Simulation summary

compound & symmetry & system & functional & remark & result \\
\hline
MgAs2 & I4122, No. 98 & point defect H(i), in the growth that favours it most & r2SCAN with HSE06 band edges & - & defect formation energy of the +1 charge state for EF at the valence band edge 0.67 eV; defect formation energy of the -1 charge state for EF at the valence band edge 2.93 eV \\
SrBe3O4 & P-62c, No. 190 & point defect C(O), site 2d at 2/3 1/3 0.25, in the growth that favours it most & r2SCAN with HSE06 band edges & further charges may be stable & defect formation energy of the -2 charge state for EF at the valence band edge 12.31 eV \\
AgCd2InSe4 & I-42m, No. 121 & point defect Ag(Cd), in the growth that favours it most & r2SCAN+rVV10 with HSE06 band edges & - & defect formation energy of the 0 charge state for EF at the valence band edge 0.95 eV; defect formation energy of the -1 charge state for EF at the valence band edge 1.11 eV \\
Ge(SO3)2 & P21/c, No. 14 & point defect Cu(i), in the growth that favours it most & r2SCAN with HSE06 band edges & further charges may be stable & defect formation energy of the +2 charge state for EF at the valence band edge -2.42 eV; defect formation energy of the +1 charge state for EF at the valence band edge -1.15 eV; defect formation energy of the 0 charge state for EF at the valence band edge 3.42 eV; defect formation energy of the -1 charge state for EF at the valence band edge 6.98 eV \\
Zn8Se7S & F-43m, No. 216 & point defect Al(Zn), site 16e at 0.13 0.13 0.13, in the growth that favours it most & r2SCAN with HSE06 band edges & - & defect formation energy of the +1 charge state for EF at the valence band edge -1.38 eV; defect formation energy of the 0 charge state for EF at the valence band edge 1.07 eV \\
CaTiTeO6 & P312, No. 149 & point defect V(Te), in the growth that favours it most & r2SCAN with HSE06 band edges & - & defect formation energy of the -4 charge state for EF at the valence band edge 20.71 eV; defect formation energy of the -5 charge state for EF at the valence band edge 25.60 eV; defect formation energy of the -6 charge state for EF at the valence band edge 30.20 eV \\
Ge7Si25 & P1, No. 1 & point defect Ga(Ge), site 1a at 1.0 0.99 0.25, in the growth that favours it most & r2SCAN with HSE06 band edges & - & defect formation energy of the 0 charge state for EF at the valence band edge 0.78 eV; defect formation energy of the -1 charge state for EF at the valence band edge 0.81 eV \\
chalcopyrite GaAlAs2 & I-42d, No. 122 & point defect V(As), in the growth that favours it most & r2SCAN with HSE06 band edges & further charges may be stable & defect formation energy of the -3 charge state for EF at the valence band edge 7.65 eV \\
LaMg3Bi3 & R-3, No. 148 & point defect Zr(La), in the growth that favours it most & r2SCAN+rVV10 with HSE06 band edges & further charges may be stable & defect formation energy of the +1 charge state for EF at the valence band edge 0.79 eV; defect formation energy of the 0 charge state for EF at the valence band edge 1.28 eV; defect formation energy of the -1 charge state for EF at the valence band edge 2.15 eV \\
Bi3InSn2Se8 & C2/m, No. 12 & point defect Sb(Sn), in the growth that favours it most & r2SCAN+rVV10 with HSE06 band edges & - & defect formation energy of the +1 charge state for EF at the valence band edge -0.50 eV; defect formation energy of the 0 charge state for EF at the valence band edge 0.15 eV \\
MgP2O6 & C2/c & interstitial Li, in the growth that favours it most & r2SCAN with HSE06 band edges & further charges may be stable & defect formation energy of the +1 charge state for EF at the valence band edge -3.07 eV \\
Ca2Mg2GeSi & P4mm & B on Si's site, in the growth that favours it most & r2SCAN with HSE06 band edges & - & defect formation energy of the 0 charge state for EF at the valence band edge 1.91 eV; defect formation energy of the -1 charge state for EF at the valence band edge 1.92 eV \\
Ga2TeSe4 & I4/m, No. 87 & point defect H(i), in the growth that favours it most & r2SCAN+rVV10 with HSE06 band edges & - & defect formation energy of the +1 charge state for EF at the valence band edge 0.36 eV; defect formation energy of the 0 charge state for EF at the valence band edge 1.70 eV; defect formation energy of the -1 charge state for EF at the valence band edge 3.10 eV \\
CdGeP2 chalcopyrite & - & point defect Mn(Ge), in the growth that favours it most & r2SCAN with HSE06 band edges & - & defect formation energy of the -1 charge state for EF at the valence band edge 1.80 eV; defect formation energy of the -2 charge state for EF at the valence band edge 2.87 eV \\
In7AlP8 & F-43m, No. 216 & point defect In(Al), in the growth that favours it most & r2SCAN+rVV10 with HSE06 band edges & Its formation energy is below zero at every Fermi level, so either the crystal takes up this defect in bulk, or a competing phase that would limit it isn't listed & defect formation energy of the 0 charge state for EF at the valence band edge -0.19 eV \\
ThNBr & P4/nmm, No. 129 & point defect N(i), in the growth that favours it most & r2SCAN+rVV10 with HSE06 band edges & further charges may be stable & defect formation energy of the +2 charge state for EF at the valence band edge 1.84 eV; defect formation energy of the +1 charge state for EF at the valence band edge 2.79 eV; defect formation energy of the 0 charge state for EF at the valence band edge 4.20 eV \\
zinc-blende AlSb & - & point defect Al(Sb), in the growth that favours it most & r2SCAN+rVV10 with HSE06 band edges & further charges may be stable & defect formation energy of the 0 charge state for EF at the valence band edge 2.45 eV; defect formation energy of the -1 charge state for EF at the valence band edge 2.95 eV; defect formation energy of the -2 charge state for EF at the valence band edge 3.93 eV \\
In2AgPSe2 & I-4m2, No. 119 & samarium substitutional on silver, in the growth that favours it most & r2SCAN+rVV10 with HSE06 band edges & further charges may be stable & defect formation energy of the +2 charge state for EF at the valence band edge 0.44 eV; defect formation energy of the +1 charge state for EF at the valence band edge 1.26 eV; defect formation energy of the 0 charge state for EF at the valence band edge 2.11 eV \\
HgCdTe2 & Cm, No. 8 & point defect V(Te), site 2a at 0.44 0 0.81, in the growth that favours it most & r2SCAN+rVV10 with HSE06 band edges & further charges may be stable & defect formation energy of the +2 charge state for EF at the valence band edge 0.64 eV; defect formation energy of the 0 charge state for EF at the valence band edge 1.41 eV \\
B1 RbH & - & point defect Cu(i), in the growth that favours it most & r2SCAN+rVV10 with HSE06 band edges & - & defect formation energy of the +3 charge state for EF at the valence band edge -1.59 eV; defect formation energy of the +2 charge state for EF at the valence band edge -1.49 eV; defect formation energy of the +1 charge state for EF at the valence band edge -1.12 eV; defect formation energy of the 0 charge state for EF at the valence band edge 2.67 eV; defect formation energy of the -1 charge state for EF at the valence band edge 6.57 eV \\
Ba4La3F17 & P1, No. 1 & point defect La(i), in the growth that favours it most & r2SCAN with HSE06 band edges & - & defect formation energy of the +3 charge state for EF at the valence band edge -14.17 eV; defect formation energy of the +2 charge state for EF at the valence band edge -8.16 eV \\
InAlN2 & Pna21, No. 33 & point defect O(N), site 4a at 0.06 0.6 0.35, in equilibrium with the phases into which the crystal would decompose & r2SCAN with HSE06 band edges & - & defect formation energy of the +1 charge state for EF at the valence band edge -1.72 eV; defect formation energy of the 0 charge state for EF at the valence band edge 1.02 eV \\
Ca2Hf7O16 & R-3, No. 148 & point defect V(Hf), site 18f at 0.0 0.37 0.89, in the growth that favours it most & r2SCAN with HSE06 band edges & - & defect formation energy of the 0 charge state for EF at the valence band edge 5.93 eV; defect formation energy of the -1 charge state for EF at the valence band edge 7.62 eV; defect formation energy of the -2 charge state for EF at the valence band edge 9.92 eV; defect formation energy of the -3 charge state for EF at the valence band edge 10.99 eV \\
Hf3O3N2 & Cm, No. 8 & point defect N(i), in the growth that favours it most & r2SCAN with HSE06 band edges & - & defect formation energy of the +3 charge state for EF at the valence band edge -0.25 eV; defect formation energy of the +2 charge state for EF at the valence band edge 1.19 eV; defect formation energy of the 0 charge state for EF at the valence band edge 3.39 eV; defect formation energy of the -1 charge state for EF at the valence band edge 5.21 eV \\